- Ca₃As₄ (No. 43), (130) surface, 2 As termination above 3 Ca: r²SCAN+rVV10 filled surface states above valence top 0.31 eV, tensile surface stress averaged over directions 0.8 N/m
- Li₂EuGeS₄ (No. 121), cadmium-for-lithium substitution (Cd_Li), site fraction 1/8: DFT-HSE06 calculated widest gap near the Fermi level 1.386 eV, calculated gap between filled and empty levels 0.000 eV [expt.: undoped Li2EuGeS4 (tetragonal, I-42m): band gap 2.54 eV]
- Cs₂TlTiCl₆ (No. 148), neutral native thallium interstitial (Tlᵢ), pure-element reservoirs, 30-atom supercell: PET-OMat-S (machine-learned potential) formation energy 1.08 eV
- anti-Ruddlesden-Popper Sr₄P₂O: r²SCAN+rVV10 bulk modulus 56 GPa
- GaSiP (No. 160): DFT-r2SCAN elastic constant C33 205.7 GPa, elastic constant C44 51.68 GPa, Poisson's ratio (Hill average) 0.222, Vickers hardness (empirical estimate) 9.243 GPa, longitudinal speed of sound in a polycrystal 6.963 km/s, transverse speed of sound in a polycrystal 4.162 km/s
- Sc6Sn2CO (Fm-3m): DFT-r2SCAN unscreened plasma energy of free electrons 2.60 eV, lowest plasmon 14.67 eV, sunlight absorbed by an opaque piece 54 %, daylight through a 10 nm film 45 %, mean interband ε2 from 800 to 2500 nm 17
- BaAgP (0001) on CaF₂ (111): r²SCAN+rVV10 work of separation 0.24 J/m², shortest distance across 2.82 Å, interface dipole 0.70 eV
- HfTiIr₄Zn₂ (No. 119), (001)-plane biaxial strain: -1.6%: DFT-r2SCAN volume 14.8 Å³ per atom